First-principles data

r2SCAN with HSE06 band edges run on KTP-type KSnO(PO4), antimony substituting for tin (SbSn), 4a (0.25, 0.75, 0.8) finished: ZPL position for hole capture by a center of charge -1 = 3.99 eV, Franck–Condon shift for hole capture at charge -1 = 1.40 eV, mean phonon energy Eph for capture of a hole by the -1 charge state = 66 meV, lower-bound Huang-Rhys factor for capture of a hole by the defect with charge -1 = 21.2, classical NMP hole-capture barrier (initial charge state -1) = 1.20 eV, free-to-bound emission peak (radiative hole capture, initial q = -1) = 2.59 eV
r2SCAN shifted to the HSE06 gap run on monoclinic Sr2Ir(OH)8 (P21/c) finished: calculated offset of the absorption onset above the band gap = 0.02 eV, photon energy at which the direct absorption coefficient reaches 10 μm⁻¹ = 4.28 eV, α_dir(589 nm) = 0.00 per μm, ideal solar cell efficiency η (thickness L = 0.5 μm, direct absorption) = 7.0 %
HSE06+SOC run on tetragonal In2ZrBr6 (P4/mnc), positive charge carriers (holes) finished: peak τ-scaled power factor σS²/τ at 300 K = 10 ×10¹⁰ W/(m K² s), peak τ-scaled power factor σS²/τ at 600 K = 17 ×10¹⁰ W/(m K² s), peak τ-scaled power factor σS²/τ at 900 K = 21 ×10¹⁰ W/(m K² s)
DFT (r2SCAN) run on tetragonal BaAl2Si2 (I4/mmm) finished: spectral position of the reflectivity minimum = 580 nm, reflectivity at the dip wavelength = 54 %
r2SCAN+rVV10 run on orthorhombic CsCeSiSe4 (P212121) finished: number of electrons in occupied 5p states per Cs atom = 6.0, centre of gravity of the occupied Cs 5p states with respect to the top of the valence band = -8.84 eV, number of electrons in occupied 5d states per Ce atom = 1.7, number of electrons in occupied 4f states per Ce atom = 1.2, centre of gravity of the occupied Ce 4f states with respect to the top of the valence band = -0.25 eV, number of electrons in occupied 3p states per Si atom = 2.3
SCAN+rVV10 run on tetragonal Ga2AlBAs4 (P-42m) finished: calculated largest eigenvalue gap in the neighborhood of the Fermi level = 0.725 eV, calculated HOMO-LUMO energy gap ΔEHL = 0.725 eV
DFT (r2SCAN) run on cubic RhPt6Ge (Fm-3m) finished: K0 = 252 GPa
DFT (PBEsol) run on tetragonal K2O (P42/mnm) (remark: without LO-TO splitting) finished: highest optical phonon frequency at Γ = 271 1/cm